Computed values

Calculations on Ag/Cd site exchange in Ag2CdSnSe2S2 (Fmm2) (charge: 0) with r2SCAN+rVV10 yield an energy to exchange two nearby atoms of 0.16 eV.

Calculations on Ag/Sn site exchange in Ag6AuSn2 (C2/c) (charge: 0) with r2SCAN yield an energy to exchange two nearby atoms of -0.05 eV.

Calculations on Ge/Si site exchange in Ti4GeSi7 (P-1) (charge: 0) with r2SCAN yield an energy to exchange two nearby atoms of -0.01 eV.

With r2SCAN+rVV10, we obtain for Mn/Sb site exchange in monoclinic MnSb2S4 (charge: 0) an energy to exchange two nearby atoms of 0.61 eV.

Calculations on Al/Ca site exchange in Ca13Al14 (C2/m) (charge: 0) with r2SCAN yield an energy to exchange two nearby atoms of 1.43 eV.

Calculations on Sn and Ta on each other's sites in SnTa2O6 (C2/c) (charge: 0) with r2SCAN yield an energy to exchange two nearby atoms of 4.73 eV.

With r2SCAN, we obtain for As and Sc on each other's sites in Sc2AsSe (P63/mmc) (charge: 0) an energy to exchange two nearby atoms of 10.52 eV.

Calculations on Ca/Nb site exchange in CaNb4O11 (P6322) (charge: 0) with r2SCAN yield an energy to exchange two nearby atoms of 2.71 eV.

With r2SCAN, we obtain for Co/Ti site exchange in TiCoP (Pnma) (charge: 0) an energy to exchange two nearby atoms of 3.59 eV.